First-principles data

Compound, Space group, Method, States at the Fermi level [per eV per atom]
orthorhombic La2CoSi3, "Fmmm, No. 69", r2SCAN, 0.44
tetragonal Ca2Ni4CuGe3, "P-4m2, No. 115", r2SCAN, 0.59
tetragonal V5WMn4, "P4/mmm, No. 123", r2SCAN, 0.45
tetragonal LaAu5In, "P4/nmm, No. 129", r2SCAN, 0.44
tetragonal Sr2Pt4Ga3As, "P-4m2, No. 115", r2SCAN, 0.36
orthorhombic Nb, "Fddd, No. 70", r2SCAN, 1.08
rhombohedral Sr2CaPdPt6B2, "R-3m, No. 166", r2SCAN, 0.17
monoclinic SnV2O6, "C2/m, No. 12", r2SCAN, 0.19
tetragonal Y2Ir3PdSi4, "P-4m2, No. 115", r2SCAN, 0.42
cubic K2URuO6, "Fm-3m, No. 225", r2SCAN, 0.24
hexagonal Ti5Si3N, "P63/mcm, No. 193", r2SCAN, 0.43
rhombohedral AgZnIn2, "R-3m, No. 166", r2SCAN, 0.29
Fe3AuO, Cmcm, r2SCAN, 0.35
tetragonal YPt2CuGa, "I-4m2, No. 119", r2SCAN, 0.40
hexagonal AlRhO2, "P63/mmc, No. 194", r2SCAN, 0.46
SrRhGa4, Cmcm, r2SCAN, 0.39
LiRh2Ge, Fm-3m, r2SCAN, 0.25
orthorhombic La3GeP, "Pmmn, No. 59", r2SCAN+rVV10, 0.60
tetragonal LaPtAuCd2, "I4mm, No. 107", r2SCAN, 0.52
rhombohedral Rh4Ir2Pd, "R-3m, No. 166", r2SCAN, 1.25
hexagonal Y3Ir2PdIn3, "P-62m, No. 189", r2SCAN, 0.59
orthorhombic Ag3CrCl8, "C222, No. 21", r2SCAN+U+rVV10, 0.55
inverse Heusler Fe2MnGa, -, r2SCAN, 0.37
hexagonal HfRhAl, "P-62m, No. 189", r2SCAN, 0.52